formula; symmetry; method; result
In3MgSr2; Cm; MACE-MPA-0 (machine-learned potential); conventional cell volume (12 atoms) 363.8 Å³
Al2Se5; C2/m; rev-vdW-DF2; "conventional cell volume 347.5 Å³; number of formula units Z 2"
Rb2MnF4; Fmmm; DFT-PBEsol; "conventional cell volume 491.6 Å³; number of atoms in the cell 28"
orthorhombic-II ZrO2; -; MACE-MPA-0 (machine-learned potential); "conventional cell volume (12 atoms) 127.1 Å³; volume per atom 10.59 Å³"
Nb2Ta3TiC6; P3m1; DFT-r2SCAN; "conventional cell volume 132.1 Å³; number of formula units Z 1"
Nb2TaB6; R-3m; rev-vdW-DF2; "conventional cell volume (hexagonal axes) 249.5 Å³; number of atoms in the cell 27"
tetrarooseveltite (BiAsO4); -; DFT-PBE; conventional cell volume (Z = 4) 314.9 Å³
SrBaLi2Sb2; P-3m1; DFT-HSE06; "conventional cell volume (6 atoms) 178.8 Å³; volume per atom 29.79 Å³"
ZnAg2SiSe3S; Pmn21; PET-OMat-S+D3(BJ) (machine-learned potential); conventional cell volume (16 atoms) 366.9 Å³
TaAgO3; R-3c; DFT-PBEsol; "conventional cell volume (hexagonal axes) 359.1 Å³; number of atoms in the cell 30"
Pb5Sn3Rh4; P-43m; HSEsol+SOC; "conventional cell volume 263.9 Å³; number of atoms in the cell 12"
Hf3AuN; Pm-3m; optB86b-vdW; "conventional cell volume 83.82 Å³; number of atoms in the cell 5"
C3H3BrN2Se3; P21/m; HSE06+D3; conventional cell volume (24 atoms) 451.4 Å³
GaCuRhMg; Pmmm; DFT-r2SCAN; conventional cell volume (4 atoms) 55.60 Å³
SnPb3S4; C2/c; PET-MAD-S 1.6 (machine-learned potential); "conventional cell volume (32 atoms) 847.8 Å³; volume per atom 26.49 Å³"
BPO4; P21/c; r²SCAN+rVV10; conventional cell volume (Z = 8) 637.4 Å³
ZrCa6O8; Fm-3m; r²SCAN0; conventional cell volume (Z = 4) 860.4 Å³
MoWN; Imma; SevenNet-l3i5 (machine-learned potential); "conventional cell volume 146.7 Å³; number of formula units Z 4"
pyrite-type ZnSe2; -; DFT (LDA); "conventional cell volume (12 atoms) 244.7 Å³; volume per atom 20.39 Å³"
ThPtAu; I4/mmm; DFT-r2SCAN; "conventional cell volume (12 atoms) 267.2 Å³; volume per atom 22.27 Å³"
Ag2PS3; Imm2; SG4; "conventional cell volume 245.1 Å³; number of atoms in the cell 12"
ordered Hg0.5Zn0.5Se; P-4m2; r²SCANh; "conventional cell volume 103.1 Å³; number of atoms in the cell 4; volume per atom 25.77 Å³"
SnNiCoSb; Pmma; DFT-HSE06; conventional cell volume (8 atoms) 132.7 Å³
RuTaGe; P4/nmm; DFT-PBEsol; "conventional cell volume (6 atoms) 93.70 Å³; volume per atom 15.62 Å³"